Simulation summary

According to DFT-r2SCAN, TiRu7O16 [Immm] (600 K) has a cubic forces at classical thermal displacements percent of harmonic of 21 and a four phonon percent of heat carrying phonons scattering of 13.
According to r2SCAN+rVV10, BiMnSe2I [C2/m] (at 300 K) has a cubic forces at classical thermal displacements percent of harmonic of 19, a four phonon percent of heat carrying phonons scattering of 11 and a tunnelling percent of conductivity of 16.
According to r2SCAN+U, Co2(AsO4)Cl [P2_1/m] (300 K) has a cubic forces at classical thermal displacements percent of harmonic of 17, a four phonon percent of heat carrying phonons scattering of 12 and a tunnelling percent of conductivity of 8.
At the DFT-r2SCAN level, BaTi6O13 [P-1] (300 K) shows a cubic forces at classical thermal displacements percent of harmonic of 14, a four phonon percent of heat carrying phonons scattering of 5 and a tunnelling percent of conductivity of 36.
At the DFT-r2SCAN level, SrAlON [Pca2_1] (300 K) shows a cubic forces at classical thermal displacements percent of harmonic of 15, a four phonon percent of heat carrying phonons scattering of 9 and a tunnelling percent of conductivity of 11.
At the r2SCAN+U level, Ba2Ni2ClF7 [P2_1/m] (300 K) shows a cubic forces at classical thermal displacements percent of harmonic of 22, a four phonon percent of heat carrying phonons scattering of 15 and a tunnelling percent of conductivity of 25.
According to DFT-r2SCAN, RhSn [P213] (at 600 K) has a cubic forces at classical thermal displacements percent of harmonic of 25, a four phonon percent of heat carrying phonons scattering of 13 and a tunnelling percent of conductivity of 14.
At the r2SCAN+rVV10 level, CsLaCdTe3 [Cmcm] (at 300 K) shows a cubic forces at classical thermal displacements percent of harmonic of 22, a four phonon percent of heat carrying phonons scattering of 14 and a tunnelling percent of conductivity of 9.
According to r2SCAN+U, Ba2FeO3F [P4/nmm] (at 300 K) has a cubic forces at classical thermal displacements percent of harmonic of 18, a four phonon percent of heat carrying phonons scattering of 7 and a tunnelling percent of conductivity of 7.
According to DFT-r2SCAN, ordered ZnGe0.5Si0.5As2 [I-42m] (600 K) has a cubic forces at classical thermal displacements percent of harmonic of 23, a four phonon percent of heat carrying phonons scattering of 18 and a tunnelling percent of conductivity of 2.
At the r2SCAN+rVV10 level, CsGdMnSe3 [Cmcm] (600 K) shows a cubic forces at classical thermal displacements percent of harmonic of 30, a four phonon percent of heat carrying phonons scattering of 22 and a tunnelling percent of conductivity of 13.
At the r2SCAN+rVV10 level, PuBr3-type NdBr3 (600 K) shows a cubic forces at classical thermal displacements percent of harmonic of 26, a four phonon percent of heat carrying phonons scattering of 13 and a tunnelling percent of conductivity of 13.